First-principles data

compound & case & lab value & method & calculated largest energy gap near the Fermi level [eV] & calculated E$_{LUMO}$ − E$_{HOMO}$ [eV] \\
\hline
wurtzite silicon carbide & germanium dopant on a silicon site (Ge$_{\mathrm{Si}}$), 1/24 substitution & undoped SiC (2H, P63mc): band gap 3.2 eV & HSE06 & 3.189 & 3.189 \\